Computed values

1. Ag2 Al6 Co1 Ni3 [I4mm]: DFT (r2SCAN) cell volume 315.2 Å³, number of atoms in the cell 24
2. As1 H2 Li4 P1 Sr2 [Amm2]: hybrid DFT (HSE06) cell volume 332.4 Å³, number of formula units Z 2